- tetragonal MnCdZn2 (I4/mmm): DFT (PBEsol) net magnetic moment 0.00 μB per formula unit
- Ag3Al2O4 (P-3m1): r2SCAN meta-GGA net magnetic moment 0.00 μB per formula unit
- triclinic Rb3(OH)3·2H2O (P1): r2SCAN+rVV10 net magnetic moment 0.00 μB per formula unit
- rhombohedral Ru4TlSb9Te3 (R3): r2SCAN meta-GGA net magnetic moment 0.00 μB per formula unit
- tetragonal Pd8Mn (I4/mmm): r2SCAN meta-GGA net magnetic moment 6.92 μB per formula unit
- γ-Fe2WO6: r2SCAN+U net magnetic moment 0.00 μB per formula unit
- tetragonal Hf5Co3 (P4/mmm): SCAN (remark: another spin order may be lower) net magnetic moment 3.50 μB per formula unit
- monoclinic KAgBi2O4 (C2/m): r2SCAN+rVV10 net magnetic moment 0.00 μB per formula unit